| Formula | Symmetry | Method | Result |
|---|---|---|---|
| RbAu2AsS4 | I222 | HSE | unit cell volume (Z = 2) 461.7 Å³ |
| CSi3 | R3m | r²SCAN | unit cell volume (hexagonal axes) 175.5 Å³; number of formula units Z 3; volume per atom 14.62 Å³ |
| IrI2F2 | Cmmm | rev-vdW-DF2 | unit cell volume (10 atoms) 203.7 Å³ |
| elpasolite K2LiScF6 | - | PET-MAD-S 1.6 (machine-learned potential) | unit cell volume (Z = 4) 534.3 Å³ |
| Ce3ZrO8 | P4/mmm | PBE+U+D3(BJ)-ATM | unit cell volume 153.9 Å³; number of atoms in the cell 12; volume per atom 12.82 Å³ |
| Sc2InGa2N5 | Imm2 | DFT-LDA | unit cell volume (20 atoms) 211.9 Å³; volume per atom 10.59 Å³ |
| BaC2N2S2 | C2/c | PET-OMAD-S (machine-learned potential) | unit cell volume (28 atoms) 595.3 Å³; volume per atom 21.26 Å³ |
| Gd6BSb2 | P-62m | GGA-PBE | unit cell volume 241.4 Å³; number of atoms in the cell 9 |
| Ga4N2AsSb | P3m1 | MACE-MPA-0 (machine-learned potential) | unit cell volume (Z = 1) 145.5 Å³ |
| Gd2Co17 | R-3m | r²SCAN | unit cell volume (hexagonal axes) 721.1 Å³; number of atoms in the cell 57 |
| Ba2TiTaO6 | P4/mmm | GGA-PBE | unit cell volume (10 atoms) 136.2 Å³ |
| B3AlNP3 | Amm2 | DFT-LDA | unit cell volume (Z = 2) 185.0 Å³; volume per atom 11.56 Å³ |
| Mo3NiB3 | Cmcm | GGA-PBEsol | unit cell volume (Z = 4) 283.2 Å³; volume per atom 10.11 Å³ |
| Ba3Pd3Zn3AlSi2 | Cm | HSE | unit cell volume (Z = 2) 582.1 Å³ |
| γ-TiAl | - | HSE12+SOC | unit cell volume (Z = 1) 31.92 Å³ |
| FeCo3 | Pmm2 | EAM (force field) | unit cell volume (4 atoms) 44.72 Å³ |
| CaGe4O9 | C2 | r²SCAN | unit cell volume (Z = 2) 339.4 Å³ |
| CeZn5 | P6/mmm | r²SCAN | unit cell volume (Z = 1) 104.6 Å³ |
| ZrNi3 | Pm-3m | r2SCAN+rVV10 | unit cell volume (4 atoms) 50.98 Å³; volume per atom 12.74 Å³ |
| Sr2PtO4 | Cmmm | GGA-PBEsol | unit cell volume (Z = 2) 232.9 Å³; volume per atom 16.64 Å³ |
| CoPtCu | C2/m | MACE-MPA-0 (machine-learned potential) | unit cell volume (Z = 4) 157.8 Å³ |
| PbCdS2 | R-3m | PET-MAD-S 1.6 (machine-learned potential) | unit cell volume (hexagonal axes, 12 atoms) 279.2 Å³ |
| Sr3PbTe4 | P4/mmm | SevenNet-0 (machine-learned potential) | unit cell volume (8 atoms) 301.2 Å³ |
| Mo4Sb2Te11 | R3 | optB86b-vdW | unit cell volume (hexagonal axes) 1528 Å³; number of formula units Z 3; volume per atom 29.97 Å³ |